AuAg2SiSe4 in I-42m, (100) surface, 11.5 Å film; PET-MAD-S 1.6 (machine-learned potential); surface energy γ 0.28 J m⁻²
LaCuIn in P-62m, neutral In vacancy, In-rich; DFT (r2SCAN); energy of formation with atoms fixed at their unrelaxed positions 2.33 eV
β-Si3N4 in P63/m, interstitial H next to interstitial O; hybrid DFT (HSE06); complex binding energy (energy cost of separating the pair) for E_F at the VBM 0.35 eV; complex binding energy (energy cost of separating the pair) for neutral pair from neutral constituents 3.14 eV
Hf₂Ti₆WN₉ in R3m, neutral nitrogen vacancy (V_{N}), N-rich; DFT (r2SCAN); E_form 0.45 eV
chalcopyrite BeSiAs2 in I-42d; DFT (r2SCAN); root-mean-square displacement of Be along one axis at 0 K 0.066 angstrom; root-mean-square displacement of Si along one axis at 0 K 0.046 angstrom; root-mean-square displacement of As along one axis at 0 K 0.039 angstrom
YWN₃ in Cmcm; optB88-vdW; cell volume per atom 13.7 Å³/atom
MgCrF₆ in P312; r2SCAN+U; V_zz at the Mg nucleus -0.33 ×10²¹ V/m²; (V_xx − V_yy)/V_zz at the Mg site 0.00; modulus of the magnesium nuclear quadrupole coupling e²Qq/h 1.57 MHz; max. NQR freq. (Mg) 0.470 MHz; V_zz at the Cr nucleus 10.3 ×10²¹ V/m²; (V_xx − V_yy)/V_zz at the Cr site 0.00
Na₃GaB₄O₉ in P2₁/m, at 600 K; DFT (r2SCAN); intragrain lattice thermal conductivity along a for a grain size of 100 nm 1.1 W/(m K); lattice thermal conductivity κ_L of an individual 100 nm crystallite along the b axis 1.8 W/(m K); intragrain lattice thermal conductivity along c for a grain size of 100 nm 1.8 W/(m K)